{"compound": "Nd₂Pd₃Sb₄ (neodymium palladium antimonide)", "space_group": "Pnma", "method": "r2SCAN+rVV10", "ρ_calc [g cm⁻³]": 8.70, "formation energy with respect to competing phases [meV atom⁻¹]": 33}
{"compound": "Na₃Hg₂ intermetallic", "space_group": "P4₂/mnm", "method": "r2SCAN", "ρ_calc [g cm⁻³]": 5.77, "measured": "density = 5.66 g/cm³ (Na3Hg2 type, X-ray density from lattice parameters)"}
{"compound": "a-Si₀.₇₃Al₀.₂₇O₁.₃₅₆N₀.₃₃₉", "method": "a learned potential", "volumetric mass density [g cm⁻³]": 2.545, "number density of atoms [atoms/nm³]": 76.155, "average cation CN": 4.045}
{"compound": "Lu₂O₃ (lutetium oxide)", "space_group": "Pbcn", "method": "r2SCAN", "ρ_calc [g cm⁻³]": 10.05, "mean nearest-neighbour distance [Å]": 2.182, "unit-cell parameter a [Å]": 8.138, "length of lattice vector b [Å]": 5.619, "unit-cell parameter c [Å]": 5.750, "average Lu-site bond length (6 nearest neighbors) [Å]": 2.244, "measured": "Lu2O3 (Ia-3): density = 9.41 g/cm³"}
{"compound": "Bi3InO6", "space_group": "R-3", "method": "r2SCAN", "ρ_calc [g cm⁻³]": 8.41, "formation energy with respect to competing phases [meV atom⁻¹]": 59, "cohesive energy E_c [eV per atom]": 4.00}
{"compound": "amorphous Co65Nb20Si15", "method": "r2SCAN", "remark": "a learned potential made the glass", "density d [g cm⁻³]": 8.29}
{"compound": "CeNi intermetallic", "space_group": "Cmcm", "method": "r2SCAN+rVV10", "ρ_calc [g cm⁻³]": 8.28, "cohesive energy E_c [eV per atom]": 4.86, "total density of states (TDOS) at E_F [per eV per atom]": 1.746}
{"compound": "TaPt₃ intermetallic", "space_group": "Pmmn", "method": "r2SCAN", "ρ_calc [g cm⁻³]": 20.40, "formation energy with respect to competing phases [meV atom⁻¹]": -73, "cohesive energy E_c [eV per atom]": 7.01, "total density of states (TDOS) at E_F [per eV per atom]": 0.50}